Simulation summary

barium hafnium fluoride Ba2HfF8 in Pnma by DFT-r2SCAN -> B/G 2.02, P-wave velocity VP 3.89 km/s, shear-wave speed cs 2.12 km/s, average sound speed v_avg 2.37 km/s, Debye characteristic temperature 288 K, minimum lattice thermal conductivity 0.76 W/m-K
strontium lanthanum titanium oxide Sr3LaTi2O8 in P1 by r2SCAN+U -> B/G 2.42, P-wave velocity VP 6.16 km/s, shear-wave speed cs 3.18 km/s, average sound speed v_avg 3.56 km/s, Debye characteristic temperature 442 K, minimum lattice thermal conductivity 1.2 W/m-K
Mg1 O5 P1 V1 in P-1 by r2SCAN+U -> B/G 1.76, P-wave velocity VP 7.80 km/s, shear-wave speed cs 4.43 km/s, average sound speed v_avg 4.93 km/s, Debye characteristic temperature 657 K, minimum lattice thermal conductivity 1.9 W/m-K
barium strontium copper oxide BaSrCuO3 in Imm2 by DFT-r2SCAN -> B/G 2.02, P-wave velocity VP 5.26 km/s, shear-wave speed cs 2.87 km/s, average sound speed v_avg 3.20 km/s, Debye characteristic temperature 380 K, minimum lattice thermal conductivity 0.97 W/m-K
Br2 Mg2 Se1 in R-3m by r2SCAN+rVV10 -> B/G 1.66, P-wave velocity VP 3.61 km/s, shear-wave speed cs 2.09 km/s, average sound speed v_avg 2.32 km/s, Debye characteristic temperature 239 K, minimum lattice thermal conductivity 0.52 W/m-K
nickel ruthenium indium boride Ni2RuInB in P4/mmm by DFT-r2SCAN (remark: metallic, and in good metals electrons carry most of the heat) -> B/G 2.13, P-wave velocity VP 5.95 km/s, shear-wave speed cs 3.19 km/s, average sound speed v_avg 3.57 km/s, Debye characteristic temperature 459 K, minimum lattice thermal conductivity 1.3 W/m-K
Tm2Al3Si2 in C2/m by DFT-r2SCAN (remark: metallic, and in good metals electrons carry most of the heat) -> B/G 1.32, P-wave velocity VP 5.64 km/s, shear-wave speed cs 3.46 km/s, average sound speed v_avg 3.82 km/s, Debye characteristic temperature 432 K, minimum lattice thermal conductivity 1.0 W/m-K
ordered PdIn0.75Ga0.25 in R3 by DFT-r2SCAN (remark: metallic, and in good metals electrons carry most of the heat) -> B/G 3.29, P-wave velocity VP 4.18 km/s, shear-wave speed cs 1.94 km/s, average sound speed v_avg 2.19 km/s, Debye characteristic temperature 253 K, minimum lattice thermal conductivity 0.67 W/m-K
C2 Ge1 Ta4 in Cmcm by DFT-r2SCAN (remark: metallic, and in good metals electrons carry most of the heat) -> B/G 2.43, P-wave velocity VP 5.28 km/s, shear-wave speed cs 2.72 km/s, average sound speed v_avg 3.05 km/s, Debye characteristic temperature 379 K, minimum lattice thermal conductivity 1.0 W/m-K
Y-Au-Sn compound Y2Au2Sn in P4/mbm by DFT-r2SCAN (remark: metallic, and in good metals electrons carry most of the heat) -> B/G 2.35, P-wave velocity VP 3.81 km/s, shear-wave speed cs 1.98 km/s, average sound speed v_avg 2.22 km/s, Debye characteristic temperature 231 K, minimum lattice thermal conductivity 0.53 W/m-K
SrTa2O3(PO4)2 in R-3m by DFT-r2SCAN -> B/G 1.61, P-wave velocity VP 5.81 km/s, shear-wave speed cs 3.39 km/s, average sound speed v_avg 3.76 km/s, Debye characteristic temperature 465 K, minimum lattice thermal conductivity 1.2 W/m-K
calcium cobalt oxide CaCoO3 in P-1 by r2SCAN+U -> B/G 1.87, P-wave velocity VP 5.71 km/s, shear-wave speed cs 3.19 km/s, average sound speed v_avg 3.55 km/s, Debye characteristic temperature 471 K, minimum lattice thermal conductivity 1.3 W/m-K
Mn2 O24 P6 Sn1 Ti3 in R3 by r2SCAN+U -> B/G 2.41, P-wave velocity VP 7.90 km/s, shear-wave speed cs 4.08 km/s, average sound speed v_avg 4.57 km/s, Debye characteristic temperature 584 K, minimum lattice thermal conductivity 1.6 W/m-K
Hf-Zr-Ti compound HfZr6Ti2 in P6/mmm by DFT-r2SCAN (remark: metallic, and in good metals electrons carry most of the heat) -> B/G 1.84, P-wave velocity VP 4.99 km/s, shear-wave speed cs 2.80 km/s, average sound speed v_avg 3.12 km/s, Debye characteristic temperature 334 K, minimum lattice thermal conductivity 0.76 W/m-K
Hf-Pt-Zn compound HfPt2Zn3 in P6/mmm by DFT-r2SCAN (remark: metallic, and in good metals electrons carry most of the heat) -> B/G 2.61, P-wave velocity VP 4.41 km/s, shear-wave speed cs 2.22 km/s, average sound speed v_avg 2.49 km/s, Debye characteristic temperature 295 K, minimum lattice thermal conductivity 0.78 W/m-K
Al9 Fe2 O24 Si4 in C2/m by r2SCAN+U -> B/G 1.69, P-wave velocity VP 9.56 km/s, shear-wave speed cs 5.50 km/s, average sound speed v_avg 6.11 km/s, Debye characteristic temperature 863 K, minimum lattice thermal conductivity 2.6 W/m-K
La4SnSbTe2 in P2/m by r2SCAN+rVV10 (remark: metallic, and in good metals electrons carry most of the heat) -> B/G 1.79, P-wave velocity VP 3.93 km/s, shear-wave speed cs 2.22 km/s, average sound speed v_avg 2.47 km/s, Debye characteristic temperature 226 K, minimum lattice thermal conductivity 0.44 W/m-K
La2AuAl6Si4 in R-3m by DFT-r2SCAN (remark: metallic, and in good metals electrons carry most of the heat) -> B/G 1.73, P-wave velocity VP 5.76 km/s, shear-wave speed cs 3.29 km/s, average sound speed v_avg 3.66 km/s, Debye characteristic temperature 395 K, minimum lattice thermal conductivity 0.90 W/m-K
Y2Pt9Zn in P4/mmm by DFT-r2SCAN (remark: metallic, and in good metals electrons carry most of the heat) -> B/G 2.80, P-wave velocity VP 4.17 km/s, shear-wave speed cs 2.05 km/s, average sound speed v_avg 2.30 km/s, Debye characteristic temperature 270 K, minimum lattice thermal conductivity 0.71 W/m-K
strontium magnesium hafnium sulfide Sr2MgHfS5 in Cmc2_1 by DFT-r2SCAN -> B/G 1.59, P-wave velocity VP 4.23 km/s, shear-wave speed cs 2.48 km/s, average sound speed v_avg 2.75 km/s, Debye characteristic temperature 285 K, minimum lattice thermal conductivity 0.62 W/m-K
titanium bismuth telluride Ti8Bi2Te in C2/m by DFT-r2SCAN (remark: metallic, and in good metals electrons carry most of the heat) -> B/G 2.02, P-wave velocity VP 4.75 km/s, shear-wave speed cs 2.60 km/s, average sound speed v_avg 2.89 km/s, Debye characteristic temperature 324 K, minimum lattice thermal conductivity 0.78 W/m-K
SmNbO4 in C2/c by DFT-r2SCAN -> B/G 2.45, P-wave velocity VP 5.73 km/s, shear-wave speed cs 2.95 km/s, average sound speed v_avg 3.30 km/s, Debye characteristic temperature 418 K, minimum lattice thermal conductivity 1.2 W/m-K
C6 F6 Na4 O12 Sn4 in P-1 by DFT-r2SCAN -> B/G 1.76, P-wave velocity VP 3.30 km/s, shear-wave speed cs 1.88 km/s, average sound speed v_avg 2.09 km/s, Debye characteristic temperature 259 K, minimum lattice thermal conductivity 0.68 W/m-K
calcium gallogermanate in C2 by DFT-r2SCAN -> B/G 2.73, P-wave velocity VP 6.18 km/s, shear-wave speed cs 3.07 km/s, average sound speed v_avg 3.45 km/s, Debye characteristic temperature 445 K, minimum lattice thermal conductivity 1.3 W/m-K
Ti-Pd-Pt compound TiPdPt in Pnma by DFT-r2SCAN (remark: metallic, and in good metals electrons carry most of the heat) -> B/G 3.60, P-wave velocity VP 4.66 km/s, shear-wave speed cs 2.10 km/s, average sound speed v_avg 2.37 km/s, Debye characteristic temperature 284 K, minimum lattice thermal conductivity 0.80 W/m-K
ScFe2RuC in P4/mmm by DFT-r2SCAN (remark: metallic, and in good metals electrons carry most of the heat) -> B/G 1.93, P-wave velocity VP 6.41 km/s, shear-wave speed cs 3.55 km/s, average sound speed v_avg 3.95 km/s, Debye characteristic temperature 508 K, minimum lattice thermal conductivity 1.4 W/m-K
Zr-Ni-Zn compound Zr2Ni2Zn in Immm by DFT-r2SCAN (remark: metallic, and in good metals electrons carry most of the heat) -> B/G 2.81, P-wave velocity VP 5.32 km/s, shear-wave speed cs 2.61 km/s, average sound speed v_avg 2.93 km/s, Debye characteristic temperature 348 K, minimum lattice thermal conductivity 0.93 W/m-K
strontium rhodium palladium phosphide SrRhPdP2 in I-4m2 by DFT-r2SCAN (remark: metallic, and in good metals electrons carry most of the heat) -> B/G 3.31, P-wave velocity VP 4.88 km/s, shear-wave speed cs 2.26 km/s, average sound speed v_avg 2.55 km/s, Debye characteristic temperature 295 K, minimum lattice thermal conductivity 0.79 W/m-K
Mn1 Mo1 O6 Te1 in P2_12_12 by r2SCAN+U+rVV10 -> B/G 2.10, P-wave velocity VP 4.61 km/s, shear-wave speed cs 2.49 km/s, average sound speed v_avg 2.78 km/s, Debye characteristic temperature 349 K, minimum lattice thermal conductivity 0.95 W/m-K
NbCuGaAl in Pmmm by DFT-r2SCAN (remark: metallic, and in good metals electrons carry most of the heat) -> B/G 1.65, P-wave velocity VP 6.18 km/s, shear-wave speed cs 3.58 km/s, average sound speed v_avg 3.97 km/s, Debye characteristic temperature 483 K, minimum lattice thermal conductivity 1.2 W/m-K
Ba4 Cl2 N4 W1 in P2_1/m by r2SCAN+rVV10 -> B/G 1.98, P-wave velocity VP 3.28 km/s, shear-wave speed cs 1.80 km/s, average sound speed v_avg 2.01 km/s, Debye characteristic temperature 205 K, minimum lattice thermal conductivity 0.45 W/m-K
calcium titanium tungsten oxide Ca2TiWO6 in P2_1/c by r2SCAN+U -> B/G 2.15, P-wave velocity VP 7.21 km/s, shear-wave speed cs 3.86 km/s, average sound speed v_avg 4.31 km/s, Debye characteristic temperature 567 K, minimum lattice thermal conductivity 1.6 W/m-K